Calculated properties

K<sub>3</sub>NaCu<sub>2</sub>P<sub>2</sub> (Pm, no. 6); r2SCAN; energy above hull 18 meV/atom; cohesive energy 2.70 eV/atom; density 2.78 g/cm³